{"compound": "AgTaTeO6", "space_group": "P-31c", "system": "at 600 K", "method": "r2SCAN", "κL ∥ a (within one 100 nm grain) [W/m-K]": 1.5, "intragrain lattice thermal conductivity along b for a grain size of 100 nm [W/m-K]": 1.5, "lattice thermal conductivity along the c axis within a single 100 nm grain [W/m-K]": 0.51}
{"compound": "Cd2ZnS3", "space_group": "Imm2", "system": "Er substitutional on Cd, in the growth that favours it most", "method": "r²SCAN with HSE06 band edges", "defect formation energy E^f for a mid-gap Fermi level [eV]": 0.50}
{"compound": "LaCrO3(100) (Pnma) deposited on ZnSnO3(11-20) (R3c)", "method": "r²SCAN+rVV10 with HSE06 band edges", "Ev(film) - Ev(substrate) [eV]": 0.74, "Ec(film) - Ec(substrate) [eV]": 2.00}
{"compound": "Cu3CdZn2O6", "space_group": "P3m1", "method": "AM05+U", "remark": "doubtful", "largest local magnetic moment (spin contribution) [Bohr magnetons]": 0.612}
{"compound": "RbCrGe2Cl8", "space_group": "P-3", "method": "r²SCAN+U+rVV10", "electron density-of-states effective mass [m_e]": 4.8, "effective density of states in the conduction band at 300 K [per cm³]": 2.6e+20, "ΔE to next CB (same spin) [eV]": 0.05, "separation between the spin-up and spin-down conduction band minima [eV]": 0.95, "hole effective mass mh* [m_e]": 3.3, "effective hole mass for density of states calculations [m_e]": 3.7}
{"compound": "LaVN2", "space_group": "C2", "method": "r2SCAN", "V–N nearest-neighbor distance [angstrom]": 1.81, "La–N nearest-neighbor distance [angstrom]": 2.49}
{"compound": "diamond cubic Si", "space_group": "Fd-3m", "method": "r2SCAN", "mean Si Bader volume [Å^3]": 20.2}
{"compound": "AlInN2(100) (Pmc21) [wurtzite (11-20)] deposited on La2Si2O7(001) (P21/c)", "method": "r²SCAN+rVV10", "work of separation [J/m²]": 1.98, "minimum distance across the interface d_min [angstrom]": 1.72, "interfacial dipole shift [eV]": 1.12}